Calculated properties

Sc2CBr2 [P-3m1] | r2SCAN+rVV10 | valence-band hole effective mass within the ab plane: 0.78 m_e | effective mass of holes in the c direction: 12 m_e
CuAuAl4 [P4/mmm] | r²SCAN | aluminum electric field gradient (V$_{zz}$): 0.64 ×10²¹ V/m² | (V$_{xx}$ − V$_{yy}$)/V$_{zz}$ at the Al site: 0.64 | unsigned quadrupole coupling constant (QCC) of Al: 2.26 MHz | highest zero-field quadrupole resonance frequency of the Al nuclei: 0.634 MHz
YNi$_{2}$Zn$_{3}$ [P6/mmm, #191], neutral Y antisite on the Ni site (Y$_{\mathrm{Ni}}$), 36-atom simulation cell, with respect to the elemental phases | HSE06 (remark: doubtful: it includes the strain energy of another functional's geometry) | E$_{f}$: 2.19 eV
Ni$_{4}$InSb [F-43m, #216] | HSE06 | calculated VBM–CBM gap: 0.00 eV
Sr$_{2}$Pd$_{12}$Ga$_{7}$ [P-6, #174] | r²SCAN | mean net atomic charge of Sr from Bader analysis: 1.41 e | mean net atomic charge of Pd from Bader analysis: -0.49 e | mean net atomic charge of Ga from Bader analysis: 0.44 e
AgSbTe [C2/m, #12] | the bands' velocities (r2SCAN, with PBEsol's spin-orbit correction) | Drude plasma frequency calculated with r2SCAN: 1.81 eV
ScPoBr [Pmmn, #59], 2D sheet, 1 monolayer | r2SCAN+D3(BJ)-ATM | energy of cleavage: 0.20 J m-2
BaAuInGa$_{2}$ [Imm2, #44] | r²SCAN | bulk modulus B: 59 GPa